Computed values

Compound & Symmetry & Theory & Remark & Result \\
\hline
tetragonal BeAg2SnSe4 & I-42m & r2SCAN & - & lattice parameter a 5.555 angstrom; c-axis lattice parameter 12.69 angstrom \\
Ti3NbGa2 & P-3m1 & r2SCAN & - & largest sphere-integrated spin magnetic moment 0.46 μ_B \\
monoclinic Pd3Se4 & C2/m & PET-OMAD-S (machine-learned potential) & - & isotropic shear modulus μ (Hill approximation) 22.25 GPa; Young's modulus (Voigt–Reuss–Hill average) 61.59 GPa; Hill-averaged Poisson ratio 0.384; polycrystalline P-wave velocity 3.846 km/s; transverse elastic wave velocity in the polycrystal 1.667 km/s; elastic Debye temperature θ_D 210.7 K \\
NiAs-type BaO & P63/mmc & PET-OMAD-S (machine-learned potential) & - & volume 20.1 A^3/atom \\
Ca11La3Sm2O14 & P4mm & r2SCAN0 & 4f moments left out & maximum local magnetic moment 0.14 μ_B; saturation magnetic polarisation J_s 0.03 T \\
tetragonal TmMn2Ge2 & I4/mmm & r2SCAN & - & bulk modulus B 87 GPa \\
tetragonal HfTi2InB & P4/mmm & r2SCAN & - & R at λ = 450 nm 56 %; R at λ = 550 nm 53 %; R at λ = 633 nm 48 %; R at λ = 650 nm 47 % \\
Sr3Au2Sn4 & C2/m & MACE-MPA-0 (machine-learned potential) & - & E_form -0.64 eV atom⁻¹ \\